DFT results

formula, symmetry, functional, remark, bulk over shear modulus, longitudinal sound speed [km/s], transverse sound speed [km/s], mean sound speed [km/s], Debye temperature [K], minimum lattice thermal conductivity [W/(m K)]
monoclinic In4Ba5, C2/m, r2SCAN meta-GGA, "metallic, and in good metals electrons carry most of the heat", 2.03, 2.58, 1.41, 1.57, 135, 0.25
monoclinic Al2GaLa8, C2/m, r2SCAN meta-GGA, "metallic, and in good metals electrons carry most of the heat", 2.86, 3.07, 1.50, 1.69, 159, 0.34
hexagonal Ga2NiTa6, P-62m, r2SCAN meta-GGA, "metallic, and in good metals electrons carry most of the heat", 2.02, 4.91, 2.68, 2.99, 350, 0.88
hexagonal AlTa4B10, P6/mmm, r2SCAN meta-GGA, "metallic, and in good metals electrons carry most of the heat", 1.58, 6.94, 4.06, 4.51, 644, 1.9
Ti2CoPd, P4/mmm, r2SCAN meta-GGA, "metallic, and in good metals electrons carry most of the heat", 3.11, 5.53, 2.62, 2.95, 360, 1.0
Pb4ZrTi3O12, I4mm, r2SCAN meta-GGA, -, 1.86, 4.22, 2.36, 2.63, 329, 0.88
orthorhombic PrLiGe2, Pnma, r2SCAN meta-GGA, "metallic, and in good metals electrons carry most of the heat", 1.34, 4.56, 2.79, 3.08, 332, 0.74
Remeika phase Sn13Rh4Pr3, -, r2SCAN meta-GGA, "metallic, and in good metals electrons carry most of the heat", 1.83, 4.33, 2.44, 2.71, 282, 0.63
orthorhombic GeAsSe, Pnna, r2SCAN+rVV10, -, 1.61, 3.22, 1.88, 2.08, 210, 0.45
trigonal TaRuSrO6, P312, r2SCAN meta-GGA, -, 2.30, 5.21, 2.73, 3.06, 376, 1.0
monoclinic Nb7Ta2, C2/m, r2SCAN meta-GGA, "metallic, and in good metals electrons carry most of the heat", 4.92, 4.71, 1.88, 2.13, 242, 0.69
orthorhombic In2AuPt2MgLa3, Amm2, r2SCAN meta-GGA, "metallic, and in good metals electrons carry most of the heat", 2.79, 3.56, 1.75, 1.97, 202, 0.47